tetragonal Ba11Sr4 [P4_2/mnm] / DFT (r2SCAN) / distance to the convex hull: 46 meV/atom / energy of cohesion: 1.95 eV/atom / DOS at the Fermi level: 1.05 per eV per atom / bare Sommerfeld coefficient: 37.2 mJ/(mol K²) / theoretical density: 3.15 g/cc
Rh2Pd2Pt [Cmcm] / DFT (r2SCAN) / distance to the convex hull: 17 meV/atom / energy of cohesion: 4.96 eV/atom / DOS at the Fermi level: 1.50 per eV per atom / bare Sommerfeld coefficient: 17.65 mJ/(mol K²) / theoretical density: 14.05 g/cc / energy of formation including the spin-orbit interaction: -0.010 eV/atom
monoclinic La2Cu2Si [C2/m] / DFT (r2SCAN) / distance to the convex hull: 60 meV/atom / energy of cohesion: 4.48 eV/atom / DOS at the Fermi level: 0.70 per eV per atom / bare Sommerfeld coefficient: 8.30 mJ/(mol K²) / theoretical density: 6.21 g/cc
tetragonal CoPt12Sn3 [P4/mmm] / DFT (r2SCAN) / distance to the convex hull: 11 meV/atom / energy of cohesion: 5.48 eV/atom / DOS at the Fermi level: 0.48 per eV per atom / bare Sommerfeld coefficient: 18.1 mJ/(mol K²) / theoretical density: 18.02 g/cc / energy of formation including the spin-orbit interaction: -0.282 eV/atom
MnN [F-43m] / DFT (r2SCAN) / distance to the convex hull: 149 meV/atom / energy of cohesion: 4.45 eV/atom / DOS at the Fermi level: 0.69 per eV per atom / bare Sommerfeld coefficient: 3.28 mJ/(mol K²) / theoretical density: 5.22 g/cc
Th5Sn4 [P63/mcm] / DFT (r2SCAN) / distance to the convex hull: 0.0 meV/atom / energy of cohesion: 5.41 eV/atom / DOS at the Fermi level: 0.67 per eV per atom / bare Sommerfeld coefficient: 14.31 mJ/(mol K²) / theoretical density: 10.08 g/cc / energy of formation including the spin-orbit interaction: -0.675 eV/atom
orthorhombic Mg2CuAu3 [Cmmm] / DFT (r2SCAN) / distance to the convex hull: 19 meV/atom / energy of cohesion: 3.36 eV/atom / DOS at the Fermi level: 0.27 per eV per atom / bare Sommerfeld coefficient: 3.84 mJ/(mol K²) / theoretical density: 11.88 g/cc / energy of formation including the spin-orbit interaction: -0.432 eV/atom
tetragonal FeCu4Zn5 [P4/mmm] / DFT (r2SCAN) / distance to the convex hull: 27 meV/atom / energy of cohesion: 2.84 eV/atom / DOS at the Fermi level: 0.30 per eV per atom / bare Sommerfeld coefficient: 7.0 mJ/(mol K²) / theoretical density: 8.48 g/cc
La3Mg4Pd4 [Immm] / DFT (r2SCAN) / distance to the convex hull: 18 meV/atom / energy of cohesion: 3.84 eV/atom / DOS at the Fermi level: 0.57 per eV per atom / bare Sommerfeld coefficient: 14.7 mJ/(mol K²) / theoretical density: 6.20 g/cc
MgPdCuSi [F-43m] / DFT (r2SCAN) / distance to the convex hull: 117 meV/atom / energy of cohesion: 3.93 eV/atom / DOS at the Fermi level: 0.25 per eV per atom / bare Sommerfeld coefficient: 2.32 mJ/(mol K²) / theoretical density: 6.68 g/cc
cubic La4CuIn12 [Im-3m] / DFT (r2SCAN) / distance to the convex hull: 22 meV/atom / energy of cohesion: 3.39 eV/atom / DOS at the Fermi level: 0.42 per eV per atom / bare Sommerfeld coefficient: 17.0 mJ/(mol K²) / theoretical density: 7.51 g/cc
trigonal NiIr2O6 [P321] / r2SCAN+U / distance to the convex hull: 77 meV/atom / DOS at the Fermi level: 0.45 per eV per atom / bare Sommerfeld coefficient: 9.54 mJ/(mol K²) / theoretical density: 9.86 g/cc / energy of formation including the spin-orbit interaction: -1.000 eV/atom
hexagonal CaGa3 [P6_3/mmc] / DFT (r2SCAN) / distance to the convex hull: 110 meV/atom / energy of cohesion: 3.03 eV/atom / DOS at the Fermi level: 0.51 per eV per atom / bare Sommerfeld coefficient: 4.84 mJ/(mol K²) / theoretical density: 5.02 g/cc
tetragonal La2PtCuAs2O2 [P-4m2] / DFT (r2SCAN) / distance to the convex hull: 25 meV/atom / energy of cohesion: 5.60 eV/atom / DOS at the Fermi level: 0.33 per eV per atom / bare Sommerfeld coefficient: 6.32 mJ/(mol K²) / theoretical density: 8.11 g/cc / energy of formation including the spin-orbit interaction: -1.993 eV/atom
monoclinic Ca4InGa [C2/c] / DFT (r2SCAN) / distance to the convex hull: 58 meV/atom / energy of cohesion: 2.66 eV/atom / DOS at the Fermi level: 0.50 per eV per atom / bare Sommerfeld coefficient: 7.08 mJ/(mol K²) / theoretical density: 3.00 g/cc
cubic Y3Ni2Al6 [Im-3m] / DFT (r2SCAN) / distance to the convex hull: 103 meV/atom / energy of cohesion: 4.48 eV/atom / DOS at the Fermi level: 0.28 per eV per atom / bare Sommerfeld coefficient: 7.2 mJ/(mol K²) / theoretical density: 4.53 g/cc